DFT results

crystal	space group	method	mobility of electrons at 900 K by AMSET [cm²/(V s)]	peak power factor with electrons at 900 K by AMSET [μW/(cm K²)]	Seebeck coefficient with 10¹⁹ electrons per cm³ at 900 K by AMSET [μV/K]	peak figure of merit with electrons at 900 K for an assumed lattice	mobility of electrons at 900 K by AMSET along the second-best axis [cm²/(V s)]	rate at which polar phonons scatter electrons in the pure crystal at 900 K [per ps]
ZnO	F-43m, no. 216	AMSET without the carriers' screening of phonons (r²SCAN's bands fitted to HSE06's, with spin-orbit coupling)	30	3.5	-250	0.25	30	201.1